Simulation summary

C24H10Br2F8N4 (P-1, triclinic); HSE06 hybrid DFT; computed smallest direct gap 2.84 eV; computed SOC-corrected band gap 2.81 eV